Simulation summary

Within r²SCAN+SOC, electron transport in pyrite-type SiAs2 (remark: The undoped crystal's own electrons and holes change the coefficient by 10 μV/K or more up to 10²¹ per cm³ at 300 K, up to 10²¹ at 600 K and up to 10²¹ at 900 K, and the second set's often at heavier doping and lower temperature too. Those values, of which some even have their sign reversed, hang on the overlap, and on giving electrons and holes the same relaxation time. r2SCAN can close a real gap. HSE06 gives these bands no gap) is found to have a highest power factor over relaxation time (900 K) of 0.00095 ×10¹⁰ W/(m K² s).

Hole transport in Sc2GeO5 in No. 15 was studied in r²SCAN+SOC (remark: The holes are so heavy that they may hop rather than move in bands, which the calculation assumes), where its highest power factor over relaxation time (300 K) equals 7.6 ×10¹⁰ W/(m K² s).

Electrons in La6WO12 in R-3 was studied in r²SCAN+SOC (remark: The electrons are so heavy that they may hop rather than move in bands, which the calculation assumes), where its highest power factor over relaxation time (300 K) equals 3.0 ×10¹⁰ W/(m K² s), its highest power factor over relaxation time (600 K) equals 2.0 ×10¹⁰ W/(m K² s) and its highest power factor over relaxation time (900 K) equals 1.5 ×10¹⁰ W/(m K² s).

Hole transport in KBS2 in No. 167 was studied in HSE06+SOC, where its highest power factor over relaxation time (300 K) equals 5.8 ×10¹⁰ W/(m K² s), its highest power factor over relaxation time (600 K) equals 11 ×10¹⁰ W/(m K² s) and its highest power factor over relaxation time (900 K) equals 13 ×10¹⁰ W/(m K² s).

Holes in Pb2TeO5 in C2/c was studied in r²SCAN+SOC, where its highest power factor over relaxation time (300 K) equals 17 ×10¹⁰ W/(m K² s), its highest power factor over relaxation time (600 K) equals 35 ×10¹⁰ W/(m K² s) and its highest power factor over relaxation time (900 K) equals 42 ×10¹⁰ W/(m K² s).

Hole transport in MgCdGe2P4 in No. 82 was studied in r²SCAN+SOC, where its highest power factor over relaxation time (with a coefficient of at least 100 microvolt per K, 300 K) equals 14 ×10¹⁰ W/(m K² s).

Within r²SCAN+SOC, hole transport in BaSrMgAsP in No. 36 is found to have a highest power factor over relaxation time (300 K) of 6.5 ×10¹⁰ W/(m K² s), a highest power factor over relaxation time (600 K) of 18 ×10¹⁰ W/(m K² s) and a highest power factor over relaxation time (900 K) of 28 ×10¹⁰ W/(m K² s).

Electron transport in Li2PdO2 in No. 71 was studied in r²SCAN+SOC, where its highest power factor over relaxation time (300 K) equals 12 ×10¹⁰ W/(m K² s), its highest power factor over relaxation time (600 K) equals 33 ×10¹⁰ W/(m K² s) and its highest power factor over relaxation time (900 K) equals 54 ×10¹⁰ W/(m K² s).

Hole transport in Ba2CdUO6 in No. 225 was studied in r²SCAN+SOC, where its highest power factor over relaxation time (300 K) equals 19 ×10¹⁰ W/(m K² s), its highest power factor over relaxation time (600 K) equals 44 ×10¹⁰ W/(m K² s) and its highest power factor over relaxation time (900 K) equals 56 ×10¹⁰ W/(m K² s).

Hole transport in YPt2B in No. 180 was studied in r²SCAN+SOC (remark: The undoped crystal's own electrons and holes change the coefficient by 10 μV/K or more up to 10²¹ per cm³ at 300 K, up to 10²¹ at 600 K and up to 10²¹ at 900 K, and the second set's often at heavier doping and lower temperature too. Those values, of which some even have their sign reversed, hang on the overlap, and on giving electrons and holes the same relaxation time. r2SCAN can close a real gap. HSE06 gives these bands no gap), where its highest power factor over relaxation time (300 K) equals 0.63 ×10¹⁰ W/(m K² s), its highest power factor over relaxation time (600 K) equals 1.1 ×10¹⁰ W/(m K² s) and its highest power factor over relaxation time (900 K) equals 0.26 ×10¹⁰ W/(m K² s).

Holes in Nb2Ru3Si2 in R3m was studied in r²SCAN+SOC (remark: The undoped crystal's own electrons and holes change the coefficient by 10 μV/K or more up to 10¹⁸ per cm³ at 300 K, up to 10²⁰ at 600 K and up to 10²⁰ at 900 K, and the second set's often at heavier doping and lower temperature too. Those values, of which some even have their sign reversed, hang on the gap, and on giving electrons and holes the same relaxation time. HSE06 gives these bands a gap of 0.65 eV), where its highest power factor over relaxation time (with a coefficient of at least 100 microvolt per K, 300 K) equals 17 ×10¹⁰ W/(m K² s).

Electron transport in La2CuS4 in No. 14 was studied in HSE06+SOC, where its highest power factor over relaxation time (300 K) equals 11 ×10¹⁰ W/(m K² s), its highest power factor over relaxation time (600 K) equals 17 ×10¹⁰ W/(m K² s) and its highest power factor over relaxation time (900 K) equals 20 ×10¹⁰ W/(m K² s).